Computed values

Crystal; Symmetry; Case; Functional; Remark; Result; expt.
CoAl4; No. 65; -; r²SCAN; -; "ρ 3.71 g/cm3; decomposition energy (negative if stable) 72 meV/atom; cohesive energy 4.05 eV/atom; density of states at the Fermi energy 0.20 per eV per atom"; -
U(BH4)4; No. 63; -; r2SCAN+rVV10; -; ρ 2.77 g/cm3; U(BH4)4 (P43212): density 2.69 g/cm³
LiScO2; I41/amd; -; r²SCAN; -; "ρ 3.44 g/cm3; decomposition energy (negative if stable) -68 meV/atom; cohesive energy 6.06 eV/atom"; -
spinel MgCr2O4; -; -; r²SCAN; -; "ρ 4.42 g/cm3; decomposition energy (negative if stable) -48 meV/atom; cohesive energy 5.50 eV/atom"; density 4.429 g/cm³ (spinel)
NaAgGa2O4; I-4; -; r²SCAN; -; "ρ 5.24 g/cm3; decomposition energy (negative if stable) 49 meV/atom; cohesive energy 4.32 eV/atom"; -
Pt4PdAu; No. 10; -; PBEsol; -; "ρ 19.68 g/cm3; mean distance to the closest neighbouring atom 2.764 Å; average distance between Pd and its 12 nearest neighbours 2.792 Å; average distance between Au and its 12 nearest neighbours 2.792 Å"; -
amorphous niobium titanium lead oxide (Nb0.67Ti0.2Pb0.13O2.205); -; -; r2SCAN+rVV10; a learned potential made the glass; mass density 4.74 g/cm3; -
ZnGaAsS; No. 160; -; r2SCAN+rVV10; -; "ρ 4.78 g/cm3; decomposition energy (negative if stable) 41 meV/atom; cohesive energy 3.38 eV/atom"; -
amorphous zinc gallium tin aluminum oxide (Zn0.52Ga0.28Sn0.11Al0.09O1.295); -; -; r2SCAN+rVV10; a learned potential made the glass; "mass density 5.379 g/cm3; E 107.492 GPa; ⟨CN_cation⟩ 4.517; mean bond length 1.956 Å; formation energy -1.882 eV/atom"; -
Hf3TiCN3; No. 25; -; PBEsol; -; "ρ 11.88 g/cm3; mean distance to the closest neighbouring atom 2.205 Å; lattice parameter along the a axis 3.159 Å; lattice constant b 4.471 Å; lattice constant c 6.311 Å; average nearest-neighbor distance at the 6-coordinate Ti site 2.216 Å"; -
Li2ZnS2; No. 115; non-spin-polarized; r²SCAN; -; "ρ 2.81 g/cm3; cohesive energy 3.30 eV/atom"; -
amorphous silicon strontium potassium oxide (Si0.63Sr0.21K0.16O1.55); -; -; r2SCAN+rVV10; a learned potential made the glass; mass density 2.85 g/cm3; -
CrB-type ScSi; Cmcm; -; r²SCAN; -; "ρ 3.36 g/cm3; decomposition energy (negative if stable) -79 meV/atom; cohesive energy 5.21 eV/atom; density of states at the Fermi energy 0.49 per eV per atom"; density 3.363 g/cm³ (X-ray)
Mn4ZnSSeTe3; No. 8; -; r²SCAN; not the ground state; "ρ 4.626 g/cm3; mean distance to the closest neighbouring atom 2.547 Å; lattice parameter along the a axis 14.34 Å; lattice constant b 4.267 Å; lattice constant c 10.55 Å; cell angle beta (conventional cell) 120.0 degrees"; -
amorphous Hf73Sr22Al5 oxide; -; -; r2SCAN+rVV10; a learned potential made the glass; "mass density 7.837 g/cm3; E 107.501 GPa; ⟨CN_cation⟩ 6.236; mean bond length 2.206 Å; formation energy -3.637 eV/atom"; -
amorphous Al38Ba24Si21La17 oxide; -; -; r2SCAN+rVV10; a learned potential made the glass; "mass density 4.243 g/cm3; E 68.4 GPa; ⟨CN_cation⟩ 5.39; mean bond length 2.260 Å; formation energy -3.32 eV/atom"; -
Co-Nb-Ta glass (18 at.% Nb and 16 at.% Ta, balance Co); -; -; r²SCAN; a learned potential made the glass; mass density 10.7 g/cm3; -
K4Si5O12; No. 82; -; r²SCAN; -; "ρ 2.37 g/cm3; decomposition energy (negative if stable) 62 meV/atom; cohesive energy 5.62 eV/atom"; -
amorphous SiLaAlON (31 at.% Si, 7.3 at.% La, 2.4 at.% Al, 24.3 at.% O and 34.9 at.% N); -; -; r2SCAN+rVV10; a learned potential made the glass; mass density 3.66 g/cm3; -
Bi2Sb2Te2S; No. 166; -; r2SCAN+D4; -; "ρ 7.12 g/cm3; density of states at the Fermi energy 0.015 per eV per atom"; -
amorphous Te-Sb-Se-S (11 at.% Sb, 11 at.% Se and 9 at.% S, balance Te); -; -; r2SCAN+rVV10; a learned potential made the glass; "mass density 5.479 g/cm3; average number of nearest neighbors per atom 2.286; mean bond length 2.745 Å; formation energy 0.049 eV/atom"; -
NaNiIO6; No. 149; -; r2SCAN+U+rVV10; -; "ρ 4.73 g/cm3; decomposition energy (negative if stable) 22 meV/atom"; -
Ti2Fe2RhNiAl2; No. 115; -; PBEsol; -; "ρ 7.041 g/cm3; mean distance to the closest neighbouring atom 2.521 Å; lattice parameter along the a axis 4.132 Å; lattice constant c 5.843 Å; average nearest-neighbor distance at the 8-coordinate Ni site 2.513 Å"; -
Tm2BeB3C2; Pmc21; -; r²SCAN; -; "ρ 7.85 g/cm3; decomposition energy (negative if stable) 28 meV/atom; density of states at the Fermi energy 0.16 per eV per atom"; -